{"compound": "Li2Mg2Si4O11", "space_group": "P-1", "method": "r2SCAN meta-GGA", "mean Bader basin volume (Li) [Å³]": 3.3, "mean Bader basin volume (Mg) [Å³]": 4.9, "mean Bader basin volume (Si) [Å³]": 2.8, "mean Bader basin volume (O) [Å³]": 16.0}